First-principles data

At the Boltzmann equation in PET-MAD, on a structure that the potential relaxed and DFT didn't level, HfPtSe₄ (P-3m1) (temperature: 300) shows a mean lattice thermal conductivity at 300 K by the Boltzmann equation in a learned potential of 15.67 W/(m K), a lattice thermal conductivity in its best direction at 300 K by the Boltzmann equation in a learned potential of 23.14 W/(m K), a lattice thermal conductivity in its worst direction at 300 K by the Boltzmann equation in a learned potential of 0.74 W/(m K), a ratio of the best direction's lattice thermal conductivity to the worst's at 300 K by the Boltzmann equation in a learned potential of 31.33, a mean lattice thermal conductivity with one isotope of each element at 300 K by the Boltzmann equation in a learned potential of 16.10 W/(m K) and a mean width of the phonons, as a share of their frequency, at 300 K by the Boltzmann equation in a learned potential of 1.3 %.
According to VASP (PBE+U), the barium–phosphorus pair in a film of Ga₂₆In₁₀N₃₆ that is 20 nm thick has a level above the valence edge of 1.406 eV and a barrier to electron capture of 0.0899 eV.
According to HSE06, ordered Hg₀.₇₅Cd₀.₂₅Te (P-43m) has a computed band gap of 0.33 eV.
At the r²SCAN level, SnPbRh₄Th₄ (P4/m) shows a density of 11.97 g/cm³, an energy above competing phases of 3 meV/atom, a cohesive energy of 6.07 eV/atom and a states at Fermi level of 0.61 per eV per atom.